DFT results

- cubic LaAuCu$_{4}$ (space group F$\bar{4}$3m, no. 216): PET-OMat-S (machine-learned potential) longitudinal sound speed in the polycrystalline material 3.671 km s⁻¹, S-wave velocity of the polycrystalline material 1.708 km s⁻¹, Debye temperature from elastic wave velocities 226.7 K
- Y2SnS (space group R-3m), on the lattice of Y2GeS: HSE06 calculated band gap 0.00 eV